## Sr3Sn2As4 (space group C2/c)
r2SCAN+rVV10 results
mean atomic volume: 30 A^3/atom